Calculated properties

formula & symmetry & functional & threshold energy for direct absorption of 1 per micrometer [eV] & calculated E_onset − E_g [eV] & threshold energy for direct absorption of 10 per micrometer [eV] & absorption coefficient at 589 nm from direct transitions [per μm] & ideal PCE at 0.5 μm absorber thickness (direct transitions only) [%] \\
\hline
C6H18N4O4 & P2_1/c & r2SCAN+rVV10 shifted to the HSE06 gap & 7.14 & 0.12 & 7.24 & 0.00 & 0.0 \\
C7H18Br2N4OPdS & P-1 & r2SCAN+rVV10 shifted to the HSE06 gap & 4.18 & 0.02 & 4.35 & 0.00 & 0.0 \\
K2PbO3 & Cmc21 & r2SCAN shifted to the HSE06 gap & 2.82 & 0.07 & 3.39 & 0.00 & 6.6 \\
potassium tetrahydridoborate & P4_2/nmc & r2SCAN shifted to the HSE06 gap & 7.71 & 0.30 & 7.83 & 0.00 & 0.0 \\
Li3FeO2F2 & P2/c & r2SCAN+U shifted to the HSE06 gap & 3.69 & 0.08 & 4.50 & 0.00 & 0.4 \\
CaHf(BO3)2 & R-3 & r2SCAN shifted to the HSE06 gap & 7.04 & 0.06 & 7.62 & 0.00 & 0.0 \\
magnesium aluminium oxide & R3m & r2SCAN shifted to the HSE06 gap & 6.65 & 0.29 & 7.61 & 0.00 & 0.0 \\
BiBr6Y & C2 & r2SCAN shifted to the HSE06 gap + SOC & 3.30 & 0.07 & 3.34 & 0.00 & 2.2 \\
PtN2S2 & C2/m & r2SCAN+rVV10 shifted to the HSE06 gap & 2.79 & 0.12 & 2.84 & 0.00 & 6.8 \\
Li2CoF4 & C2/m & r2SCAN+U shifted to the HSE06 gap & 6.54 & 1.61 & 8.08 & 0.00 & 0.0 \\